First-principles data

Ca3InTe4 (Pm-3m) / PBEsol / unit cell volume: 247.1 Å³ / number of formula units Z: 1